Calculated properties

Q: What does LDA give for LiZnAs (P4/nmm)?
A: The unit cell volume (Z = 2) is 98.16 Å³.

Task: estimate the r²SCAN+rVV10 result for HgSe (No. 1).
Answer: unit cell volume 1111 Å³, number of atoms in the cell 38 and volume per atom 29.23 Å³